crystal	space group	functional	remark	result
GeSSe	No. 6	rev-vdW-DF2	-	unit-cell volume (Z = 4) 256.3 Å³
BaCaTiSnO6	I-4	SevenNet-0 (machine-learned potential)	-	cell volume V (Z = 2) 262.1 Å³
Ga2Ru2La	No. 139	DFT-HSE06	-	unit cell volume 189.4 Å³; number of atoms in the cell 10; volume per atom 18.94 Å³
ordered Cd0.2Mg0.8Te	No. 8	SevenNet-l3i5 (machine-learned potential)	-	unit cell volume 699.7 Å³; number of atoms in the cell 20
Au5Pt	No. 189	EAM (force field)	-	conventional cell volume (6 atoms) 104.7 Å³; volume per atom 17.45 Å³
ZnRhNiNb	No. 119	DFT-r2SCAN	-	volume of the unit cell (8 atoms) 109.8 Å³; volume per atom 13.73 Å³
Zn3Cd3S5Se	No. 8	Stillinger-Weber (force field)	-	cell volume V (24 atoms) 546.7 Å³; volume per atom 22.78 Å³
NiNb3	No. 223	DFT-HSE06	-	volume of the conventional unit cell 129.1 Å³; number of atoms in the cell 8
Sn2Cu	No. 62	r2SCAN+SOC	-	volume of the unit cell 256.6 Å³; number of atoms in the cell 12; volume per atom 21.38 Å³
RbKHgZnAs2	P3m1	r2SCAN+rVV10	-	cell volume (6 atoms) 172.4 Å³
Ba3SeTe2	No. 71	DFT-PBEsol	-	unit-cell volume 474.5 Å³; number of atoms in the cell 12; volume per atom 39.54 Å³
In3AlCd2O8	No. 166	SCAN+rVV10	-	cell volume V (hexagonal axes) 542.7 Å³; number of formula units Z 3
FeAl (iron monoaluminide)	No. 63	r2SCAN+rVV10	-	cell volume V 103.3 Å³; number of atoms in the cell 8
HfSc	No. 187	DFT-r2SCAN	-	conventional cell volume (2 atoms) 46.38 Å³
GeSbTe3	No. 160	r2SCAN+rVV10	-	cell volume V (hexagonal axes, Z = 3) 453.6 Å³
CoFeB2	No. 38	DFT-PBE	-	unit-cell volume (Z = 2) 63.39 Å³; volume per atom 7.924 Å³
CsPCl6	No. 166	DFT-r2SCAN	-	cell volume V (hexagonal axes, 24 atoms) 691.2 Å³
HfZrBa2O6	No. 123	DFT-PBEsol	-	unit cell volume (10 atoms) 145.3 Å³
ordered AlAs0.2Sb0.8	No. 160	DFT-PBEsol	-	cell volume V (hexagonal axes, 30 atoms) 840.6 Å³
ZnMgO2	No. 156	SevenNet-l3i5 (machine-learned potential)	-	unit cell volume 197.2 Å³; number of formula units Z 4
SrAs2Se2S2	P1	DFT-PBEsol	-	conventional cell volume 187.0 Å³; number of formula units Z 1; volume per atom 26.72 Å³
AuMgCs2As	No. 63	DFT-r2SCAN	-	unit cell volume (20 atoms) 686.6 Å³
TiPbLa2O6	No. 148	MACE-MPA-0 (machine-learned potential)	-	volume of the conventional unit cell (hexagonal axes, Z = 3) 460.4 Å³
rock-salt ZnS	Fm-3m	DFT-PBE	-	cell volume (8 atoms) 132.6 Å³
AlGa3In4Sb8	No. 115	PET-OMat-S (machine-learned potential)	-	volume of the conventional unit cell 531.5 Å³; number of atoms in the cell 16
AuKC2	No. 131	DFT-PBEsol	-	unit cell volume 195.1 Å³; number of atoms in the cell 8
Mn2Li3Au3	Pmmm	DFT-r2SCAN	not the ground state	conventional cell volume 127.6 Å³; number of atoms in the cell 8
TaMnIrGa	F-43m	DFT-r2SCAN	-	cell volume (16 atoms) 225.4 Å³; volume per atom 14.09 Å³
TmLiS2	No. 166	DFT-r2SCAN	-	cell volume (hexagonal axes) 236.0 Å³; number of formula units Z 3; volume per atom 19.67 Å³
Co4Pd5Ni4	I4/m	DFT-PBEsol	-	unit cell volume (Z = 2) 316.0 Å³; volume per atom 12.15 Å³
NaNbO3 (sodium metaniobate)	No. 160	r2SCAN+rVV10	-	unit-cell volume (hexagonal axes) 185.4 Å³; number of formula units Z 3
Sc9HfZr2	P4/mmm	DFT-r2SCAN	-	volume of the conventional unit cell (12 atoms) 289.4 Å³